PET-OMat-S (machine-learned potential) gives ordered Cd0.8Mg0.2S0.8Se0.2 (R3m) a lowest Γ-point phonon frequency excluding acoustic modes (imaginary reported as negative) of 29.48 cm⁻¹. r2SCAN predicts that Zr2Mg3Ge (Pmm2) has a lowest Γ-point phonon frequency excluding acoustic modes (imaginary reported as negative) of 16.52 cm⁻¹. PET-OMat-S (machine-learned potential) gives Ta2VGeSi5 (C2) a lowest Γ-point phonon frequency excluding acoustic modes (imaginary reported as negative) of 114.3 cm⁻¹. HSE03 gives NbZn2 (Immm) (same cell size and shape as NbPd2) a lowest Γ-point phonon frequency excluding acoustic modes (imaginary reported as negative) of 109.7 cm⁻¹. r2SCAN gives HfPdCuSn (F-43m) a lowest Γ-point phonon frequency excluding acoustic modes (imaginary reported as negative) of 110.6 cm⁻¹. revPBE0+SOC predicts that TlNaCdSnS4 (I-4) has a lowest Γ-point phonon frequency excluding acoustic modes (imaginary reported as negative) of 33.76 cm⁻¹. PBEsol predicts that trirutile ZnTa2O6 has a lowest Γ-point phonon frequency excluding acoustic modes (imaginary reported as negative) of 33.80 cm⁻¹. r2SCAN predicts that CaPd2Pt2Ag (Imm2) has a lowest Γ-point phonon frequency excluding acoustic modes (imaginary reported as negative) of 61.58 cm⁻¹. optB86b-vdW gives AuAlTe2 (I-42d) a lowest Γ-point phonon frequency excluding acoustic modes (imaginary reported as negative) of 13.88 cm⁻¹. PET-OMAD-S (machine-learned potential) predicts that CdSbP (I212121) has a lowest Γ-point phonon frequency excluding acoustic modes (imaginary reported as negative) of 71.81 cm⁻¹. HSE06 predicts that Y2SnSe4 (C2/m) has a lowest Γ-point phonon frequency excluding acoustic modes (imaginary reported as negative) of 38.19 cm⁻¹. LDA predicts that AsP (P-3m1) (remark: doubtful: it relaxed to a cell whose proportions differ from the given one's by over 8%) has a lowest Γ-point phonon frequency excluding acoustic modes (imaginary reported as negative) of 50.71 cm⁻¹. r2SCAN+rVV10 predicts that tetradymite-type Sb2SeTe2 has a lowest Γ-point phonon frequency excluding acoustic modes (imaginary reported as negative) of 44.63 cm⁻¹. r2SCAN predicts that HfNi2Si2 (I4/mmm) has a lowest Γ-point phonon frequency excluding acoustic modes (imaginary reported as negative) of 138.9 cm⁻¹. SevenNet-0 (machine-learned potential) predicts that Sr2SnF8 (C2/m) has a lowest Γ-point phonon frequency excluding acoustic modes (imaginary reported as negative) of 84.84 cm⁻¹. HSE06 gives Pd2CuSn4 (R-3m) a lowest Γ-point phonon frequency excluding acoustic modes (imaginary reported as negative) of 51.42 cm⁻¹. HSE06+D3 predicts that BeMn2O8 (P-3m1) has a lowest Γ-point phonon frequency excluding acoustic modes (imaginary reported as negative) of -96.78 cm⁻¹. PET-OMat-S (machine-learned potential) predicts that NbW2VC4 (Cmm2) has a lowest Γ-point phonon frequency excluding acoustic modes (imaginary reported as negative) of 175.2 cm⁻¹. SevenNet-l3i5 (machine-learned potential) predicts that NiAu4Li (P4/mmm) has a lowest Γ-point phonon frequency excluding acoustic modes (imaginary reported as negative) of 27.00 cm⁻¹.